We ran HSE06+SOC on mobile electrons in monoclinic Ca$_3$P$_3$N$_7$ (#13) and found that its highest power factor over relaxation time (300 K) is 11 ×10¹⁰ W/(m K² s), its highest power factor over relaxation time (600 K) is 22 ×10¹⁰ W/(m K² s) and its highest power factor over relaxation time (900 K) is 27 ×10¹⁰ W/(m K² s).